Computed values

LiCl·2H$_2$O (P2$_1$/c) was studied in r2SCAN+rVV10, where its mean Bader charge (Li) equals 0.91 e, its mean Bader charge (O) equals -1.27 e, its mean Bader charge (H) equals 0.60 e and its mean Bader charge (Cl) equals -0.79 e.

Holes in ordered Na$_{0.5}$Li$_{1.5}$Si$_3$ (Pnma) was studied in HSE06+SOC, where its Seebeck coefficient at 300 K (doping 1e+18 per cm³) equals 427 μV/K, its Seebeck coefficient at 300 K (doping 1e+19 per cm³) equals 233 μV/K and its Seebeck coefficient at 300 K (doping 1e+20 per cm³) equals 80 μV/K.

Within r2SCAN, electron self-trapping in 4M-yttrium fluoroselenide (remark: no self-trapped carrier was found) is found to have a trapping energy of 0.00 eV.

The neutral Ca self-interstitial (Ca$_\text{i}$) in calcium tellurate (I4$_1$/a) (24-site supercell) was studied in LAK, where its calculated widest gap near the Fermi level equals 2.688 eV and its calculated gap between filled and empty levels equals 2.688 eV.

Within r2SCAN, Na3Ga (P4/mmm) is found to have a formation energy of 0.0 eV per atom.

Electrons in Te2Se (P63mc) was studied in r2SCAN+SOC (remark: The undoped crystal's own electrons and holes change the coefficient by 10 μV/K or more up to 10¹⁹ per cm³ at 600 K and up to 10²⁰ at 900 K, and the second set's often at heavier doping and lower temperature too. Those values hang on the gap, and on giving electrons and holes the same relaxation time. r2SCAN usually makes a gap too narrow. HSE06 gives these bands a gap of 0.41 eV), where its highest power factor over relaxation time (with a coefficient of at least 100 microvolt per K, 300 K) equals 2.0 ×10¹⁰ W/(m K² s).

amorphous gallium-antimony-tellurium-selenium (17 at.% Ga, 37 at.% Sb, 40 at.% Te and 6 at.% Se) was studied in r2SCAN+rVV10 (remark: a learned potential made the glass; this method failed its lab check; its conductivities tend to be low), where its Allen-Feldman thermal conductivity (600 K) equals 0.144 W/(m K).

Within r2SCAN+rVV10 with HSE06 band edges, a RuSb$_2$ (010)/Ca$_3$AsN (110) stack is found to have a valence offset (film less substrate) of -0.29 eV and a conduction offset (film less substrate) of -1.40 eV.

Within r2SCAN+U+rVV10 shifted to the HSE06 gap, Bi1 I6 Tl1 V1 (P312) is found to have an onset of direct absorption at 1 per μm of 2.84 eV, a calculated onset above band gap of 0.08 eV, an onset of direct absorption at 10 per μm of 3.52 eV, a direct absorption at 589 nm of 0.00 per μm and an efficiency of an ideal solar cell 0.5 μm thick by direct absorption of 6.5 %.

Pd5B (P21/c) was studied in PBEsol, where its magnetic moment equals 0.0 μB per atom.

Within r2SCAN, Ga1 Na2 O3 Rb1 (Cmcm) is found to have a nearest neighbours (Ga–O) of 1.83 Å, a nearest neighbours (Na–O) of 2.34 Å and a nearest neighbours (Rb–O) of 2.78 Å.

O3 Pd1 Te1 (C2/m) was studied in r2SCAN+rVV10, where its calculated least direct gap equals 0.42 eV and its calculated band gap with spin-orbit coupling equals 0.42 eV.